| Compound | Symmetry | Theory | Result |
|---|---|---|---|
| zinc manganese tungsten oxide (Zn2MnWO6) | R3 | r2SCAN+U | unit-cell volume (hexagonal axes) 332.4 Å³; number of atoms in the cell 30 |
| Ca-Cu-Bi compound CaCuBi | F-43m | r2SCAN+D4 | unit-cell volume (12 atoms) 290.4 Å³; volume per atom 24.20 Å³ |